DFT results

compound  symmetry  functional  refractive index at 589 nm (at 33° from a)  refractive index at 589 nm (along b)  refractive index at 589 nm (at 52° from c)
monoclinic ZnHg2Te3  Cc  r2SCAN+rVV10 shifted to the HSE06 gap  3.64  3.68  3.74